Q: What does PBEsol+DMFT give for Fe2P [I4/mcm]?
A: The electronic heat capacity coefficient is 41.16 mJ/(mol K²).